{"formula": "alpha-Al₂O₃", "sg": "R-3c, #167", "case": "defect pair of F substituting for O and La substituting for Al", "xc": "r²SCAN", "metastable ε(0/+1) − Ev [eV]": 6.42, "metastable ε(-1/0) − Ev [eV]": 5.91}
{"formula": "monoclinic HfO₂", "sg": "P2₁/c, #14", "case": "defect pair of Ba substituting for Hf and Sr substituting for Hf", "xc": "r²SCAN", "metastable ε(-2/-1) − Ev [eV]": 0.67, "metastable ε(-3/-2) − Ev [eV]": 1.33, "metastable ε(-4/-3) − Ev [eV]": 1.37}
{"formula": "β-Ga₂O₃", "case": "defect pair of Al substituting for Ga and an O monovacancy", "xc": "r²SCAN", "remark": "Al_Ga–v_O(+2) has rearranged away from the named sites", "metastable ε(+1/+2) − Ev [eV]": 2.45}
{"formula": "ZnGaInO₄", "sg": "P2/m, #10", "case": "defect pair of Si substituting for Ga and a Zn monovacancy, an ordered alloy", "xc": "r²SCAN", "remark": "the host may rearrange around Si_Ga–v_Zn(+2); a lower state of Si_Ga–v_Zn(+2) may be missing", "metastable ε(+1/+2) − Ev [eV]": -0.11}
{"formula": "beta-Si₃N₄", "sg": "P6₃/m, #176", "case": "defect pair of Hf substituting for Si and O substituting for N", "xc": "r²SCAN", "metastable ε(0/+1) − Ev [eV]": 3.40, "metastable ε(-3/-2) − Ev [eV]": 3.10}